First-principles data

| Compound | Symmetry | Case | measured | Theory | Remark | Result |
|---|---|---|---|---|---|---|
| B5Bi3O12 | Pnma, no. 62 | Be at the B position, site 4c at 0.44 0.25 0.61 | - | r2SCAN+rVV10 with HSE06 band edges | further charges may be stable | (-/0) acceptor level above the valence band 1.31 eV; (-/0) acceptor level below the conduction band 3.39 eV |
| copper(I) dicyanamide | Cmcm, no. 63 | Cd at the Cu position | - | r2SCAN+rVV10 with HSE06 band edges | - | (0/+) donor level above the valence band 2.26 eV; (0/+) donor level below the conduction band 1.14 eV; (-/0) acceptor level above the valence band 2.95 eV; (-/0) acceptor level below the conduction band 0.45 eV |
| Al11O15N | P1 | interstitial O | - | HSE06 | - | (-/0) acceptor level above the valence band 3.23 eV; (-/0) acceptor level below the conduction band 2.73 eV; (2-/-) double acceptor level above the valence band 3.89 eV; (2-/-) double acceptor level below the conduction band 2.06 eV |
| AsMgPSi | I212121, no. 24 | P vacancy | - | r2SCAN with HSE06 band edges | further charges may be stable | (+/3+) transition level above the valence band 0.24 eV; (+/3+) transition level below the conduction band 1.65 eV; (0/+) donor level above the valence band 0.85 eV; (0/+) donor level below the conduction band 1.04 eV; (-/0) acceptor level above the valence band 1.11 eV; (-/0) acceptor level below the conduction band 0.78 eV |
| m-hafnia | - | Sn–Y complex (Sn_Hf–Y_Hf) | - | r2SCAN | - | (-/0) acceptor level above the valence band 0.04 eV; (3-/-) transition level above the valence band 4.03 eV |
| Li5O5Ta | C2/m, no. 12 | Ta interstitial | - | r2SCAN with HSE06 band edges | further charges may be stable | (3+/4+) transition level above the valence band 3.50 eV; (3+/4+) transition level below the conduction band 1.86 eV; (2+/3+) triple donor level above the valence band 4.25 eV; (2+/3+) triple donor level below the conduction band 1.11 eV |
| Hf2N2O | P1, no. 1 | Fe at the Hf position, site 1a at 0.04 0.25 0.78 | - | r2SCAN with HSE06 band edges | further charges may be stable | (0/+) donor level above the valence band 0.47 eV; (0/+) donor level below the conduction band 2.69 eV; (-/0) acceptor level above the valence band 1.10 eV; (-/0) acceptor level below the conduction band 2.06 eV; (2-/-) double acceptor level above the valence band 1.87 eV; (2-/-) double acceptor level below the conduction band 1.29 eV |
| potassium tellurite | P-3, no. 147 | Nb at the Te position | - | r2SCAN with HSE06 band edges | - | (0/+) donor level above the valence band 3.75 eV; (0/+) donor level below the conduction band 1.01 eV; (-/0) acceptor level above the valence band 3.96 eV; (-/0) acceptor level below the conduction band 0.80 eV |
| barium metatantalate | P-31m, no. 162 | W at the Ta position | - | DD-RSH-CAM | - | (3-/2-) triple acceptor level above the valence band 7.36 eV |
| AgSnO(PO4) | C2/c | interstitial O | - | HSE06 | further charges may be stable | (2-/-) double acceptor level above the valence band 2.01 eV; (2-/-) double acceptor level below the conduction band 1.19 eV |
| AgInSTe | Cc, no. 9 | Ag on the In site | - | r2SCAN+rVV10 with HSE06 band edges | further charges may be stable | (2-/-) double acceptor level above the valence band 0.92 eV; (2-/-) double acceptor level below the conduction band 0.23 eV |
| 4H-AlN | P63mc | Mg on Al's site, site 2a at 0 0 0 | AlN (phase not stated): defect level above the valence band = 0.5 eV (for Mg, 10 K, acceptor, approximate, photoluminescence); AlN (wurtzite, P63mc): defect level above the valence band = 510 meV (for Mg, acceptor activation energy) | r2SCAN with HSE06 band edges | further charges may be stable | (-/0) acceptor level above the valence band 1.17 eV; (-/0) acceptor level below the conduction band 4.14 eV |
| indium(III) nitride | F-43m, no. 216 | N on the In site | - | r2SCAN with HSE06 band edges | - | (+/2+) double donor level above the valence band 0.45 eV; (+/2+) double donor level below the conduction band 0.02 eV; (0/+) donor level above the valence band 0.46 eV; (0/+) donor level below the conduction band 0.01 eV |
| hexagonal lanthana | - | N–H complex (N_O–H_i) | - | PBE0 | the host may rearrange around N_O–H_i(+6); N_O–H_i(+6) may not be converged; N_O–H_i(+5) may not be converged | (5+/6+) transition level above the valence band 1.28 eV |
| luzonite AlAs4Ga3 | P-43m, no. 215 | Si at the Al position | - | HSE06 | - | (0/+) donor level above the valence band 1.66 eV; (0/+) donor level below the conduction band 0.00 eV |
| CuInMg2S4 | I-42m, no. 121 | Ni at the Mg position | - | r2SCAN with HSE06 band edges | further charges may be stable | (0/+) donor level above the valence band 0.63 eV; (0/+) donor level below the conduction band 1.77 eV; (-/0) acceptor level above the valence band 2.07 eV; (-/0) acceptor level below the conduction band 0.33 eV |
| Au3NbTe4 | P-43m, no. 215 | Au interstitial | - | r2SCAN+rVV10 with HSE06 band edges | further charges may be stable | (0/+) donor level above the valence band 0.89 eV; (0/+) donor level below the conduction band 0.69 eV |
| TmAcWO6 | P312 | Mn on W's site | - | r2SCAN with HSE06 band edges | 4f levels left out | (2-/-) double acceptor level above the valence band 1.47 eV; (2-/-) double acceptor level below the conduction band 3.21 eV; (3-/2-) triple acceptor level above the valence band 4.25 eV |
| strontium aluminum fluoride | P21/c, no. 14 | O at the F position, site 4e at 0.37 0.01 0.78 | - | r2SCAN with HSE06 band edges | - | (0/+) donor level above the valence band 1.76 eV; (0/+) donor level below the conduction band 8.06 eV; (-/0) acceptor level above the valence band 4.24 eV; (-/0) acceptor level below the conduction band 5.58 eV |
| CdCsHoTe3 | Cmcm, no. 63 | N at the Te position, site 8f at 0 0.38 0.54 | - | HSE06 | 4f levels left out | (-/+) transition level above the valence band 0.41 eV; (-/+) transition level below the conduction band 1.78 eV |
| argutite (germania) | - | Al at the Ge position | - | PBE0 | - | (-/0) acceptor level above the valence band 0.63 eV |
| F2O3WZn | Cmcm, no. 63 | Cl at the O position, site 8f at 0 0.16 0.11 | - | HSE06 | - | (0/+) donor level above the valence band 3.71 eV; (0/+) donor level below the conduction band 1.33 eV |
| Ag2CdSiSe3S | Cm | S vacancy | - | HSE06 | - | (0/2+) transition level above the valence band 0.24 eV; (0/2+) transition level below the conduction band 1.27 eV; (-/0) acceptor level above the valence band 1.34 eV; (-/0) acceptor level below the conduction band 0.17 eV |
| zinc orthostannate | Cmmm, no. 65 | Zn vacancy | - | r2SCAN with HSE06 band edges | further charges may be stable | (-/2+) transition level above the valence band 0.41 eV; (-/2+) transition level below the conduction band 2.08 eV; (2-/-) double acceptor level above the valence band 1.38 eV; (2-/-) double acceptor level below the conduction band 1.10 eV |